First-principles data

Crystal  Symmetry  Method  Result
ErFSe  P4/nmm  SevenNet-0 (machine-learned potential)  cell volume 105.1 Å³; number of atoms in the cell 6
Ni3Pt2S9Si2  C2/m  r²SCAN  unit cell volume 1352 Å³; number of atoms in the cell 64; volume per atom 21.13 Å³
Ag2F15V2  P-1  r2SCAN+U  unit cell volume (Z = 1) 326.0 Å³; volume per atom 17.16 Å³
BrHZn  P212121  r2SCAN+rVV10  volume of the unit cell (Z = 4) 231.6 Å³